## antiperovskite AlCLu3
SevenNet-l3i5 (machine-learned potential) results
unit-cell volume: 107.1 Å³
number of formula units Z: 1

## BaAgGa (P4/nmm)
PET-OMat-S (machine-learned potential) results
unit-cell volume: 178.3 Å³
number of formula units Z: 2